Simulation summary

bismuth bromide (C2/m, monoclinic) / HSE06+D3 / energy of formation -0.76 eV/atom; vs lab value: BiBr3 (P21/c): formation enthalpy -276.1 kJ/mol (298 K)
Na3PbCl6 (sodium lead chloride) (P2_1/c, monoclinic) / r²SCAN+rVV10 / energy of formation -1.68 eV/atom
RbNaCu2O4 (rubidium sodium copper oxide) (P-1, triclinic) / r²SCAN+rVV10 / energy of formation -1.14 eV/atom
CdScInS4 (cadmium scandium indium sulfide) (Imma, orthorhombic) / r²SCAN / energy of formation -1.30 eV/atom
NaSnSb (P63mc) / optB88-vdW / energy of formation -0.23 eV/atom
BaPbF4 (barium lead fluoride) (P4/nmm, tetragonal) / rev-vdW-DF2 / energy of formation -3.19 eV/atom
Tl2SeO3 (P-3m1) / r²SCAN / energy of formation -0.88 eV/atom
Zr2O3Se (P21/m) / r²SCAN / energy of formation -3.15 eV/atom
La2Ga2Te (lanthanum gallium telluride) (P6_3/mmc, hexagonal) / r²SCAN+rVV10 / energy of formation -1.26 eV/atom
HfNF (Fddd, orthorhombic) / r²SCAN / energy of formation -2.81 eV/atom
barium diuranate (I4_1/amd, tetragonal) / r²SCAN+U / energy of formation -3.32 eV/atom; vs lab value: formation enthalpy -3237.2 kJ/mol (298.15 K, solution calorimetry)
HfZr3N4 (hafnium zirconium nitride) (P4/mmm, tetragonal) / PET-OMat-S (machine-learned potential) / energy of formation -1.81 eV/atom
LiSrBi (P63/mmc) / r²SCAN / energy of formation -1.00 eV/atom
NaSb3F10 (P6_3, hexagonal) / rev-vdW-DF2 / energy of formation -2.48 eV/atom
Rb4HfS4 (I-42m) / r²SCAN+rVV10 / energy of formation -1.47 eV/atom
ZnBe4S5 (P21) / HSE06 / energy of formation -1.13 eV/atom
YAlN2 (yttrium aluminum nitride) (P4/mmm, tetragonal) / r²SCAN / energy of formation -1.19 eV/atom
Os3Sb2As4 (P21) / r²SCAN / energy of formation -0.17 eV/atom
Th3HgC (thorium mercury carbide) (Pm-3m, cubic) / r²SCAN / energy of formation -0.29 eV/atom
Fe3Co3Ge2 (iron cobalt germanide) (Pn-3m, cubic) / r²SCAN / energy of formation -0.16 eV/atom
SrLa2Zn3Sn3 (P-6m2) / r²SCAN / energy of formation -0.69 eV/atom
Ba2NiCoO6 (R-3m) / r²SCAN / energy of formation -1.92 eV/atom
AlV2S4 (aluminum vanadium sulfide) (I4_1md, tetragonal) / r²SCAN / energy of formation -1.28 eV/atom
YNb4N5 (yttrium niobium nitride) (R-3m, rhombohedral), non-spin-polarized / r²SCAN / energy of formation -1.41 eV/atom